First-principles data

When orthorhombic BaSrZr2O6 (Pmm2) (on the lattice of BaSrTi2O6) is calculated with HSEsol, the theoretical smallest direct gap is 5.198 eV.
We ran r2SCAN with spin–orbit coupling on monoclinic C12H15Cl2O4P (P2_1) and found that its valence spin splitting is 1 meV and its conduction spin splitting is 1 meV.
When trigonal MgZnS2 (P3m1) is calculated with r²SCAN, the strongest Raman line is 80 cm-1, the strongest Raman line percent of area is 56, the strongest Raman line efficiency is 43 ×10⁻⁹ per cm per sr, the total Raman efficiency is 77 ×10⁻⁹ per cm per sr and the mean electronic permittivity is 4.55.
When Ti3TeSe6 (P-3m1) is calculated with r2SCAN+rVV10, the spin polarisation at Fermi level is -30 %.